{"compound": "Co2 La3 Sn7", "space_group": "No. 65", "method": "r2SCAN", "PDOS(EF) of lanthanum 5d orbitals per eV per atom of La": 0.53, "PDOS(EF) of lanthanum 4f orbitals per eV per atom of La": 0.12, "PDOS(EF) of cobalt 3d orbitals per eV per atom of Co": 1.23, "PDOS(EF) of tin 5s orbitals per eV per atom of Sn": 0.055, "PDOS(EF) of tin 5p orbitals per eV per atom of Sn": 0.30}
{"compound": "Am1 Ba2 O6 Ti1", "space_group": "No. 225", "method": "r2SCAN", "VB1–VB2 splitting in the spin channel of the VBM [eV]": 0.31}
{"compound": "Mg1 Zr7", "space_group": "No. 225", "method": "r2SCAN", "mean Bader basin volume V_Bader of Mg [Å³]": 7.1, "mean Bader basin volume V_Bader of Zr [Å³]": 25.3}
{"compound": "orthorhombic SrSn(010) on top of cubic NiAl(110)", "method": "r2SCAN+rVV10", "interface separation energy [J/m²]": 1.24, "shortest interatomic distance across the interface [Å]": 2.78, "contact potential Vc [eV]": -2.77}